DFT results

We ran r2SCAN meta-GGA on La2ScNiIr2Sn3 (Amm2) and found that its ε′(633 nm) is 4.4 and its Im(ε) at 633 nm is 23.
When CaMgCd$_{4}$ (No. 12) is calculated with r2SCAN meta-GGA, the ε′(633 nm) is -17 and the Im(ε) at 633 nm is 18.
We ran r2SCAN meta-GGA on Sr$_{3}$Rh$_{4}$Si$_{4}$ (No. 217) and found that its ε′(633 nm) is -0.33 and its Im(ε) at 633 nm is 13.
We ran r2SCAN meta-GGA on Zr$_{2}$Rh (No. 63) and found that its ε′(633 nm) is -8.0 and its Im(ε) at 633 nm is 26.
We ran r2SCAN meta-GGA on CeLu$_{3}$Ru$_{3}$ (No. 160) and found that its ε′(633 nm) is 6.2 and its Im(ε) at 633 nm is 25.
We ran r2SCAN meta-GGA on HfTaSn (No. 139) and found that its ε′(633 nm) is 2.2 and its Im(ε) at 633 nm is 20.
We ran r2SCAN meta-GGA on YRh$_{4}$CuGa$_{2}$ (No. 123) and found that its ε′(633 nm) is 6.7 and its Im(ε) at 633 nm is 23.
We ran r2SCAN meta-GGA on Ir$_{4}$InSn$_{6}$ (No. 121) and found that its ε′(633 nm) is 10 and its Im(ε) at 633 nm is 12.
We ran r2SCAN meta-GGA on TiMn$_{2}$Ga$_{4}$ (No. 139) and found that its ε′(633 nm) is 7.3 and its Im(ε) at 633 nm is 19.